Computed values

We ran r²SCAN on CeSc3Al4 (space group R-3m) and found that its crystallographic density D$_x$ is 3.83 g cm⁻³, its cohesive energy is 4.21 eV atom⁻¹ and its total DOS at the Fermi energy is 0.35 per eV per atom.
We ran r²SCAN+D3(BJ) on GeSSe (space group P3m1, trigonal) (-1% strain applied along the [0001] axis) and found that its calculated lowest direct band-gap energy E$_{dir}$ is 1.047 eV.